Computed values

## AlAg₂Pd₃ [Cmmm, No. 65]
DFT-r2SCAN results
states at the Fermi level: 0.23 per eV per atom

## Sc₂PTe [R3̄m, No. 166]
DFT-r2SCAN results
states at the Fermi level: 0.45 per eV per atom

## Y₈AsP₃Te₃ [R3̄m, No. 166]
r2SCAN+rVV10 results
states at the Fermi level: 0.44 per eV per atom

## Y6PaO12 [R-3]
DFT-r2SCAN results
states at the Fermi level: 0.56 per eV per atom

## TaTiMg₂N₄ [P2/m, No. 10]
DFT-r2SCAN results
states at the Fermi level: 0.25 per eV per atom

## Y₃LaSr₄Te₈ [R3̄m, No. 166]
r2SCAN+rVV10 results
states at the Fermi level: 0.43 per eV per atom

## Ga₂₁Ni₁₀Yb₄ [C2/m, No. 12]
DFT-r2SCAN results
states at the Fermi level: 0.46 per eV per atom

## Zn₇AgSr₂ [P4̄m2, No. 115]
DFT-r2SCAN results
states at the Fermi level: 0.51 per eV per atom

## In₄PtBa [Cmcm, No. 63]
DFT-r2SCAN results
states at the Fermi level: 0.35 per eV per atom

## Cu₉Mg₂Ho [P6₃/mmc, No. 194]
DFT-r2SCAN results
states at the Fermi level: 0.38 per eV per atom

## ScNiRhAu [Pmmm]
DFT-r2SCAN results
states at the Fermi level: 0.75 per eV per atom

## Ti3FeRu4 [P4/mmm]
DFT-r2SCAN results
states at the Fermi level: 0.30 per eV per atom

## Pd6InBi [P4/mmm]
DFT-r2SCAN results
states at the Fermi level: 0.16 per eV per atom

## GaCoMo [I4mm, No. 107]
DFT-r2SCAN results
states at the Fermi level: 0.45 per eV per atom

## Zn₃AuNi₂Hf₃ [P6̄2m, No. 189]
DFT-r2SCAN results
states at the Fermi level: 0.56 per eV per atom

## Pt₅PdV₂ [Pbam, No. 55]
DFT-r2SCAN results
states at the Fermi level: 0.91 per eV per atom

## InNiLa [Pnma, No. 62]
DFT-r2SCAN results
states at the Fermi level: 0.39 per eV per atom

## AuCoFe₂N [P4/mmm, No. 123]
DFT-r2SCAN results
states at the Fermi level: 0.68 per eV per atom

## CdMo6S8 [R-3]
DFT-r2SCAN results
states at the Fermi level: 0.61 per eV per atom

## Rh₆SrSiP₃ [P6̄m2, No. 187]
DFT-r2SCAN results
states at the Fermi level: 0.44 per eV per atom

## NiBaSi [P2₁3, No. 198]
DFT-r2SCAN results
states at the Fermi level: 0.23 per eV per atom

## NiVAs [Pnma, No. 62]
DFT-r2SCAN results
states at the Fermi level: 0.41 per eV per atom

## GaMg₂LaGe [I4mm, No. 107]
DFT-r2SCAN results
states at the Fermi level: 0.39 per eV per atom

## Au₃PtSc₄ [Pmmm, No. 47]
DFT-r2SCAN results
states at the Fermi level: 0.60 per eV per atom

## Rh₄Sm₅ [Pnma, No. 62]
DFT-r2SCAN results
states at the Fermi level: 0.42 per eV per atom

## SnBi3 [R-3m]
r2SCAN+rVV10 results
states at the Fermi level: 0.37 per eV per atom